According to PET-OMAD-S (machine-learned potential), TiW6 (Fmmm) has a unit cell volume (28 atoms) of 439.5 Å³.